According to PBEsol, tetragonal MnPb2O4 [P-42_1c] has an E_f of -1.42 eV atom⁻¹. According to r²SCAN, Sr2Mg3In2 [C2/m] has a shortest Mg–In distance of 3.00 Å, a smallest magnesium–magnesium separation d_min of 3.06 Å and a shortest Sr–In distance of 3.48 Å. According to r²SCAN, Ti3RhSi3 [Cmcm] has a Ti 3d orbital occupancy per atom of 3.0, a centroid of the occupied Ti 3d PDOS (E_F = 0) of -1.80 eV, a Rh 4d orbital occupancy per atom of 8.4, a centroid of the occupied Rh 4d PDOS (E_F = 0) of -3.50 eV, a Si 3p orbital occupancy per atom of 3.0 and a centroid of the occupied Si 3p PDOS (E_F = 0) of -3.93 eV. At the TASK level, tetragonal SrCl2 [P4_2/mnm] (using the CaCl2 cell parameters) shows a calculated lowest direct band-gap energy E_dir of 8.027 eV. In the lab, unstrained SrCl2 (Fm-3m) shows a band gap of 7.5 eV. According to r²SCAN+U, GaCrF6 [R-3] has a hull distance of 1 meV atom⁻¹ and a density ρ of 4.21 g/cm3. According to r²SCAN+rVV10, triclinic InAu2SbSe4 [P1] has an average Bader charge of Au of -0.04 e, an average Bader charge of In of 1.11 e, an average Bader charge of Sb of 0.99 e and an average Bader charge of Se of -0.51 e. According to HSE06, tetragonal ordered CuGa0.5Al0.5Se2 [I-42m] has a calculated band-gap energy of 1.37 eV. Experiment gives CuGa0.5Al0.5Se2 (alloy) a band gap of 2.21 eV (single crystal, 10 K, from A exciton series, wavelength-modulated reflectivity). According to r²SCAN and r²SCAN+rVV10, AgGaSe2 [P-4m2] has a static ε_r of 11.1. In the lab, AgGaSe2 (I-42d) shows a static permittivity of 10.48 (along c, 300 K, infrared). According to r²SCAN, monoclinic AuPd8P2 [C2/m] has a shortest Pd–P distance of 2.33 Å and a shortest Pd–Au distance of 2.70 Å. According to r²SCAN+rVV10, tetragonal GaHg2CuTe4 [I-42m] (300 K) has a median phonon mean free path for heat conduction of 13 nm, a median group velocity of heat-carrying phonons of 1.5 km/s and a median heat-carrier lifetime of 12 ps. At the r²SCAN level, orthorhombic Al6Ag6La [Immm] shows a volume of 17.9 Å³ per atom. According to r²SCAN+rVV10, single-layer phosphorene in contact with Pb (111) has a work of adhesion W_adh for rigid separation of 0.488 J m⁻², a height of the monolayer above the substrate surface of 3.249 Å, a work function Φ of the contact of 3.878 eV and a vacuum level change (sheet-covered minus bare surface) of 0.515 eV. According to r²SCAN, monoclinic Ru2Eu5O12 [C2/m] has a max. atomic-sphere spin moment m_s of 6.00 μB. At the HSE06 with spin–orbit coupling level, p-type transport in orthorhombic ScCuBaSe3 [Cmcm] shows a thermoelectric power at room temperature and a carrier density of 1e+18 cm⁻³ of 408 μV K⁻¹, a thermoelectric power at room temperature and a carrier density of 1e+19 cm⁻³ of 220 μV K⁻¹, a thermoelectric power at room temperature and a carrier density of 1e+20 cm⁻³ of 90 μV K⁻¹ and a thermoelectric power at room temperature and a carrier density of 1e+21 cm⁻³ of 32 μV K⁻¹. According to PBEsol, Hf5Te4 [I4/m] (+4.5% shear strain between [001] and [100]) has a calculated band-gap energy of 0.00 eV. According to r²SCAN with HSE06 band edges, Sr-site Li (Li_Sr) in triclinic SrBi6O20P4 [P-1] (in the growth environment that most promotes this defect) (remark: further charges may be stable) has a defect formation energy at mid-gap of -0.23 eV.